First-principles data

tetragonal AlCo8 (I4/mmm), FM spin arrangement / mBEEF / theoretical energy band gap 0.00 eV